Calculated properties

* calcium copper sulfide (CaCu2S2) [#164], S_i defect: hybrid DFT (HSE06) (remark: further charges may be stable) (0/2-) CTL above the VBM 1.78 eV, (0/2-) CTL below the CBM 0.64 eV
* chalcopyrite magnesium silicon diphosphide [#122], Al_Si defect: r²SCAN with HSE06 band edges (remark: further charges may be stable) (0/-) CTL above the VBM 0.23 eV, (0/-) CTL below the CBM 1.77 eV